DFT results

| crystal | space group | theory | result |
|---|---|---|---|
| LaNi | Cmcm | r2SCAN+D4 | volume of the conventional unit cell 179.8 Å³; number of atoms in the cell 8 |
| WN | P63mc | DFT (PBEsol) | volume of the conventional unit cell (4 atoms) 46.38 Å³ |